Simulation summary

rhombohedral ErTaC2 (R-3m) was studied in DFT (PBEsol), where its volume of the unit cell (hexagonal axes, Z = 3) equals 149.1 Å³ and its volume per atom equals 12.43 Å³.
Within vdW-DF3-opt2, tetragonal MgHfCu2 (P4/mmm) is found to have a cell volume V of 63.98 Å³ and a number of formula units Z of 1.
Within DFT (PBEsol), trigonal CoIrF6 (P3) is found to have a unit cell volume (Z = 3) of 281.8 Å³ and a volume per atom of 11.74 Å³.
Within MACE-MPA-0 (machine-learned potential), orthorhombic Pt3Al3BC (Amm2) (remark: doubtful: it relaxed to a cell whose proportions differ from the given one's by over 8%) is found to have a volume of the unit cell (Z = 2) of 252.2 Å³ and a volume per atom of 15.76 Å³.
orthorhombic Mo4Pd3Pt (Fmm2) was studied in MACE-MPA-0 (machine-learned potential), where its cell volume V equals 487.3 Å³ and its number of formula units Z equals 4.
Within PET-MAD-S 1.6+D3(BJ) (machine-learned potential), FrMgI3 (P63/mmc) is found to have a volume of the conventional unit cell (Z = 2) of 409.0 Å³.
tetragonal Mn5Sn3Ge4 (I4mm) was studied in DFT (PBE), where its cell volume V equals 411.8 Å³ and its number of formula units Z equals 2.
Within DFT (PBE), CoSi (Fm-3m) is found to have a unit cell volume (Z = 4) of 101.1 Å³.
Within hybrid DFT (HSE06), Mo3Co3Al2 (R32) is found to have a conventional cell volume (hexagonal axes) of 312.6 Å³ and a number of atoms in the cell of 24.
Within SevenNet-l3i5 (machine-learned potential), BN (F-43m) is found to have a volume of the unit cell of 47.36 Å³, a number of atoms in the cell of 8 and a volume per atom of 5.920 Å³.
spinel sodium wolframate was studied in r2SCAN+rVV10, where its conventional cell volume equals 737.5 Å³, its number of atoms in the cell equals 56 and its volume per atom equals 13.17 Å³.
Within DFT (r2SCAN), hexagonal RbPbVO4 (P6_3) is found to have a volume of the unit cell (Z = 2) of 267.7 Å³ and a volume per atom of 19.12 Å³.
Within r2SCAN+rVV10, triclinic Ga3OCl5 (P-1) is found to have a unit cell volume (18 atoms) of 460.1 Å³.
cubic elemental ruthenium (Ru) (Fm-3m) was studied in DFT (r2SCAN), where its cell volume V (4 atoms) equals 54.43 Å³ and its volume per atom equals 13.61 Å³.
orthorhombic SrCu2GeSe4 (Ama2) was studied in DFT (r2SCAN), where its cell volume V equals 763.5 Å³ and its number of formula units Z equals 4.
Within DFT (r2SCAN), hexagonal Sc2CuSi3 (P-6m2) is found to have a volume of the conventional unit cell of 98.16 Å³ and a number of formula units Z of 1.
Within GFN1-xTB (tight binding), trigonal In4GaBN6 (P3) is found to have a cell volume (12 atoms) of 170.5 Å³.
monoclinic GeHfSiO6 (P2) was studied in SevenNet-l3i5 (machine-learned potential), where its cell volume equals 165.0 Å³, its number of formula units Z equals 1 and its volume per atom equals 18.34 Å³.
B2 CoFe (Pm-3m) was studied in DFT (PBEsol), where its volume of the conventional unit cell (2 atoms) equals 21.91 Å³.
Within SevenNet-0 (machine-learned potential), InP (R-3m) is found to have a unit cell volume (hexagonal axes) of 321.9 Å³ and a number of formula units Z of 6.
Within DFT (PBE), rhombohedral Ru2CoPdSi8 (R3m) is found to have a cell volume V (hexagonal axes) of 534.0 Å³ and a number of formula units Z of 3.
Within SevenNet-l3i5 (machine-learned potential), rhombohedral ScInGaAlO6 (R3) is found to have a cell volume V (hexagonal axes, Z = 3) of 328.1 Å³.
Within hybrid DFT (HSE06), trigonal Zn2GaAl2 (P-3m1) is found to have a cell volume V of 90.70 Å³ and a number of formula units Z of 1.
orthorhombic nickel monoboride (NiB) (Pnma) was studied in DFT (LDA), where its volume of the unit cell (8 atoms) equals 61.39 Å³.
B2 YCu was studied in DFT (r2SCAN), where its volume of the conventional unit cell (2 atoms) equals 41.53 Å³ and its volume per atom equals 20.76 Å³.
Within DFT (PBEsol), YRu2Ge2 (I4/mmm) is found to have a volume of the unit cell of 173.2 Å³ and a number of atoms in the cell of 10.
monoclinic Ba2Ca7Se3Te6 (Cm) was studied in DFT (LDA), where its conventional cell volume equals 1090 Å³ and its number of atoms in the cell equals 36.
Within DFT (PBE), hexagonal ordered Sc2Ga0.5Al0.5 (P-6m2) is found to have a conventional cell volume of 125.8 Å³ and a number of atoms in the cell of 6.
MoSi3C4 (P3m1) was studied in GFN1-xTB (tight binding), where its unit cell volume (8 atoms) equals 95.92 Å³ and its volume per atom equals 11.99 Å³.
HfTiZr2Co2Si6 (Cm) was studied in DFT (PBEsol), where its unit cell volume (24 atoms) equals 363.5 Å³.
Within DFT (PBEsol), orthorhombic La3Sc (Imm2) is found to have a cell volume V of 253.1 Å³, a number of formula units Z of 2 and a volume per atom of 31.64 Å³.
Tl2MgO4 (Fd-3m) was studied in DFT (r2SCAN), where its cell volume (Z = 8) equals 785.1 Å³.